compound; space group; method; result
YSi2; P6/mmm; r2SCAN; "unit cell volume (3 atoms) 57.38 Å³; volume per atom 19.13 Å³"
CuCoAs; F-43m; r2SCAN; unit cell volume (12 atoms) 165.0 Å³
LuLaO3; P3m1; PBE; unit cell volume (5 atoms) 73.20 Å³
ScInN2; P4mm; HSE06; unit cell volume (12 atoms) 143.1 Å³
VSr2O4F; C2/m; r2SCAN; "unit cell volume 486.7 Å³; number of atoms in the cell 32"
SnAg3Se4; I-42m; r2SCAN+rVV10; "unit cell volume 427.2 Å³; number of formula units Z 2; volume per atom 26.70 Å³"
Ga3AuSc2; P3m1; PBEsol; "unit cell volume 107.1 Å³; number of atoms in the cell 6; volume per atom 17.85 Å³"
Ni5Co4Mo3; P4/mmm; MACE-MPA-0 (machine-learned potential); unit cell volume (12 atoms) 141.2 Å³
Cu2IrMg; P4/mmm; WC; unit cell volume (4 atoms) 52.69 Å³
BiPO4; Cmcm; PET-MAD-S 1.6 (machine-learned potential); unit cell volume (24 atoms) 343.3 Å³
Pb4S2SeTe; C2/m; r2SCAN; "unit cell volume 468.1 Å³; number of atoms in the cell 16; volume per atom 29.25 Å³"
PbZrP2O8; P-3m1; HSE06; "unit cell volume 172.9 Å³; number of formula units Z 1"
Si2H3O(OH)Cl2; P1; r2SCAN+rVV10; unit cell volume (10 atoms) 152.2 Å³
CuLa2; I4/mcm; r2SCAN; "unit cell volume 345.5 Å³; number of atoms in the cell 12"
Ni17SmTm; R3m; PBE; unit cell volume (hexagonal axes, 57 atoms) 711.9 Å³
CsNaAg2Se2; P-3m1; WC; "unit cell volume 155.4 Å³; number of formula units Z 1"
Cs2KTaS4; P213; HSE06; unit cell volume (32 atoms) 1143 Å³
MoC; P63mc; PET-OMat-S (machine-learned potential); unit cell volume (Z = 4) 96.34 Å³
MnNb3N3; Pm-3m; r2SCAN; unit cell volume (Z = 1) 81.62 Å³
Rh2RuTi; P4/mmm; LAK; "unit cell volume 58.44 Å³; number of atoms in the cell 4"
Al4AuCuSc6; I4/mmm; r2SCAN; "unit cell volume 454.9 Å³; number of atoms in the cell 24"
PtNiCoSi6; Imm2; PW91; "unit cell volume 255.2 Å³; number of formula units Z 2; volume per atom 14.18 Å³"
6R-TaSe2; -; r2SCAN+D3(BJ)-ATM; "unit cell volume (hexagonal axes) 398.4 Å³; number of formula units Z 6"
HfRb2S3; Cmc21; PBE; "unit cell volume (Z = 4) 918.2 Å³; volume per atom 38.26 Å³"
CV2; P-3m1; PBEsol; "unit cell volume 31.72 Å³; number of atoms in the cell 3"
AgCuBa4Si6; Fmm2; r2SCAN; "unit cell volume 1247 Å³; number of formula units Z 4"
GaInB4As6; Cm; r2SCAN; "unit cell volume (24 atoms) 409.2 Å³; volume per atom 17.05 Å³"
K3NaS2; P-4m2; MACE-MPA-0 (machine-learned potential); "unit cell volume (6 atoms) 192.0 Å³; volume per atom 31.99 Å³"
Y2OS2; P21/c; r2SCAN; "unit cell volume 386.4 Å³; number of atoms in the cell 20"
Zr2HfBa3O9; P-3m1; MACE-MPA-0 (machine-learned potential); unit cell volume (15 atoms) 228.5 Å³
IrKS2; P-3m1; HSE06; unit cell volume (Z = 1) 80.91 Å³
La2ScAlO6; C2/m; MACE-MPA-0 (machine-learned potential); "unit cell volume 245.2 Å³; number of atoms in the cell 20"